{"formula": "Na5Al3F14", "sg": "P4/mnc", "xc": "MACE-MPA-0 (a learned potential that was trained on PBE), at its own relaxed structure and not DFT's", "volume of the unit cell (Z = 2) [Å³]": 539.9}
{"formula": "TiBaO2S", "sg": "No. 6", "xc": "PBE", "volume of the unit cell (Z = 1) [Å³]": 92.75}
{"formula": "YMgCu", "sg": "C2/m", "xc": "r2SCAN", "volume of the unit cell (12 atoms) [Å³]": 260.6}
{"formula": "Ga3Ta2Zr4C3", "sg": "No. 15", "xc": "r2SCAN", "volume of the unit cell [Å³]": 760.8, "number of atoms in the cell": 48, "volume per atom [Å³]": 15.85}